Simulation summary

Formula & Symmetry & Case & Method & Result \\
\hline
Zr$_4$Ag & I4/mmm, No. 139 & neutral C at an interstitial site, 25-atom cell & OFR2 & density of states within about 0.4 eV of the Fermi level 0.975 states/eV per atom \\
Ni$_7$Zn & Fm$\bar{3}$m, No. 225 & Pt substituting for Ni (next to 12 Ni), 1 in 28 & BEEF-vdW & density of states within about 0.4 eV of the Fermi level 1.289 states/eV per atom; spin polarisation near the Fermi level -52.39 %; largest spin moment on one atom 0.559 μB \\
Co$_3$InN & Pm$\bar{3}$m, No. 221 & - & AM05 & density of states within about 0.4 eV of the Fermi level 0.857 states/eV per atom; spin polarisation near the Fermi level -35.01 %; largest spin moment on one atom 0.839 μB \\
MoNi2Si3 & R3m & Nb substituting for Mo, 1 in 4 & HSE12 & density of states within about 0.4 eV of the Fermi level 0.230 states/eV per atom \\
CaCu6Al6 & C2/m & - & r²SCAN & density of states within about 0.4 eV of the Fermi level 0.266 states/eV per atom \\
Cu$_5$Ge & R32, No. 155 & neutral Cu vacancy defect (next to 9 Cu and 3 Ge), 24-atom cell & SG4 & density of states within about 0.4 eV of the Fermi level 0.289 states/eV per atom \\
Sc$_2$Zr$_2$BiAs & I4mm, No. 107 & Sn substituting for Bi, 1 in 5 & PBEsol & density of states within about 0.4 eV of the Fermi level 0.842 states/eV per atom \\
Rh$_3$Sn$_4$ & R$\bar{3}$m, No. 166 & Co substituting for Rh (next to 2 Rh and 6 Sn), 1 in 12 & PBEsol & density of states within about 0.4 eV of the Fermi level 0.518 states/eV per atom \\